[r²SCAN] CaPtSn2 (Cmcm): Bader partial charge averaged over Ca sites = 1.39 e, Bader partial charge averaged over Pt sites = -1.49 e, Bader partial charge averaged over Sn sites = 0.05 e
[r²SCAN] Co2SbSc6 (Immm): Bader partial charge averaged over Sc sites = 1.13 e, Bader partial charge averaged over Co sites = -2.34 e, Bader partial charge averaged over Sb sites = -2.13 e